Calculated properties

formula & space group & system & theory & remark & surface energy γ [J/m^2] \\
\hline
(023)-oriented orthorhombic Ca4SiS2 surface & Cmcm & - & DFT-r2SCAN & - & 0.70 \\
rhombohedral Mn3Fe3Si2 (manganese iron silicide) & R3m & (11-20)-oriented surface & DFT-r2SCAN & - & 1.82 \\
AgPO3 & P21/c & (001) surface, ending in Ag over O & DFT-r2SCAN & - & 0.34 \\
tetragonal NdAgCl4 (neodymium silver chloride) & P4/nbm & (100)-oriented surface & r2SCAN+rVV10 & - & 0.43 \\
MgHgSn2P4 & I-42m & (211) surface & r2SCAN+rVV10 & - & 0.78 \\
(011)-oriented monoclinic Sr11GdBi11Cu12MgS36 surface & Pm & - & DFT-r2SCAN & - & 0.39 \\
Ba2ZnWO6 & Fm-3m & (111) surface & DFT-r2SCAN & may be polar & 1.53 \\
chalcopyrite AgInSe2 & I-42d & (102) surface & DFT-r2SCAN & - & 0.38 \\